Computed values

r2SCAN+rVV10 predicts that Rb₂CuHCl₆ [No. 139] has a V_zz(Rb) of 0.30 ×10²¹ V/m², an electric field gradient asymmetry η at the rubidium nucleus of 0.00, an absolute value of eQV_zz/h at the rubidium nucleus of 0.977 MHz, a highest Rb NQR frequency of 0.488 MHz, a V_zz(Cu) of -13.9 ×10²¹ V/m² and an electric field gradient asymmetry η at the copper nucleus of 0.00.